First-principles data

We ran rev-vdW-DF2 on PbSnO₂ (P4/nmm, no. 129) and found that its volume of the conventional unit cell is 154.5 Å³ and its number of formula units Z is 2.
When SnMgO₂ (P4mm, no. 99) is calculated with rev-vdW-DF2, the cell volume V is 71.83 Å³, the number of atoms in the cell is 4 and the volume per atom is 17.96 Å³.
When V4CoNi3Cu4 (P2/m) is calculated with r²SCAN, the volume of the unit cell is 277.2 Å³ and the number of atoms in the cell is 24.
When HfZr (P-6m2) is calculated with PET-OMat-S (machine-learned potential), the unit-cell volume is 45.80 Å³ and the number of formula units Z is 1.